First-principles data

chalcopyrite magnesium germanium arsenide by PBEsol → volume of the conventional unit cell (Z = 4) 394.3 Å³
CsHgKO$_{2}$ (space group I4mm) by SevenNet-l3i5+D3(BJ) (machine-learned potential) → volume of the conventional unit cell 254.8 Å³, number of atoms in the cell 10, volume per atom 25.48 Å³
Ti2WMoS8 (space group Imm2) by rev-vdW-DF2 → volume of the conventional unit cell 441.6 Å³, number of formula units Z 2, volume per atom 18.40 Å³
BiCs$_{6}$SbTe$_{6}$ (space group R3m) by MACE-MPA-0+D3(BJ) (machine-learned potential) → volume of the conventional unit cell (hexagonal axes) 1978 Å³, number of atoms in the cell 42
Ag$_{2}$RaSe$_{4}$Si (space group I222) by PBEsol → volume of the conventional unit cell (16 atoms) 419.7 Å³
CdHg$_{5}$S$_{2}$Te$_{4}$ (space group P3m1) by Stillinger-Weber (force field) → volume of the conventional unit cell 366.7 Å³, number of atoms in the cell 12
H$_{2}$TiZr (space group Pm) by PET-MAD-S 1.6 (machine-learned potential) → volume of the conventional unit cell 138.0 Å³, number of atoms in the cell 12
MnNb$_{2}$ (space group I4/mcm) by r2SCAN → volume of the conventional unit cell 196.3 Å³, number of formula units Z 4